Computed values

Within r²SCAN+rVV10, CsYS₂ (P6₃/mmc, no. 194) is found to have a unit cell volume (Z = 2) of 228.7 Å³.